compound, symmetry, case, functional, result, expt.
HfNbSi, Ima2, -, PBEsol+DMFT, electronic heat capacity coefficient γ 4.659 mJ/(mol K²), -
tetragonal CaPd2SiSn, "I4mm, #107", -, PBEsol+DMFT, electronic heat capacity coefficient γ 5.565 mJ/(mol K²), -
tetragonal O6RhSbTi, "P42nm, #102", -, "r2SCAN, quasi-harmonic to first order, at constant pressure, with the electrons' part, if any", heat capacity at constant pressure at 300 K by r2SCAN 162.9 J/(mol K), -
orthorhombic Bi2IrMg6, "Immm, #71", -, r2SCAN+rVV10, energy above hull 60 meV/atom; cohesive energy 2.87 eV/atom; states at Fermi level 0.30 per eV per atom; unenhanced Sommerfeld coefficient 6.48 mJ/(mol K²); density 5.59 g/cm³; formation energy with spin-orbit coupling -0.237 eV/atom, -
orthorhombic Fe6Hf5Ta, "Cmmm, #65", -, DFT (r2SCAN), energy above hull 73 meV/atom; cohesive energy 5.77 eV/atom; states at Fermi level 0.34 per eV per atom; unenhanced Sommerfeld coefficient 9.7 mJ/(mol K²); density 12.8 g/cm³; formation energy with spin-orbit coupling -0.133 eV/atom, -
tetragonal Al2Cr3Mn, "P4mm, #99", -, DFT (r2SCAN), energy above hull 49 meV/atom; cohesive energy 3.63 eV/atom; states at Fermi level 0.44 per eV per atom; unenhanced Sommerfeld coefficient 6.24 mJ/(mol K²); density 5.37 g/cm³, -
orthorhombic C3F4, "Pbcn, #60", -, r2SCAN+rVV10, vibrational entropy (50 K) 18.9 J/(mol K); vibrational entropy (100 K) 49.0 J/(mol K); vibrational entropy (200 K) 98.0 J/(mol K); vibrational entropy (298 K) 135.8 J/(mol K); vibrational entropy (600 K) 223.3 J/(mol K); vibrational entropy (1000 K) 300.3 J/(mol K), -
hexagonal AgGe2Y6, "P-62m, #189", -, DFT (r2SCAN), energy above hull 66 meV/atom; cohesive energy 4.49 eV/atom; states at Fermi level 0.44 per eV per atom; unenhanced Sommerfeld coefficient 9.36 mJ/(mol K²); density 5.48 g/cm³, -
tetragonal CoIrZn2, "P4/mmm, #123", -, PBEsol+DMFT, electronic heat capacity coefficient γ 24.636 mJ/(mol K²), -
cubic Pd5Se8, "F-43m, #216", -, DFT (r2SCAN), energy above hull 45 meV/atom; cohesive energy 3.43 eV/atom; states at Fermi level 0.31 per eV per atom; unenhanced Sommerfeld coefficient 9.4 mJ/(mol K²); density 6.70 g/cm³, -
hexagonal CNb, "P-6m2, #187", -1.6% uniaxial strain along [0001], PBEsol+DMFT, electronic heat capacity coefficient γ 4.404 mJ/(mol K²), unstrained CNb (Fm-3m): Sommerfeld coefficient = 2.6 mJ/(mol K²) (low-temperature specific heat)
GeNb2GaSb2, P-4m2, -, PBEsol+DMFT, electronic heat capacity coefficient γ 5.178 mJ/(mol K²), -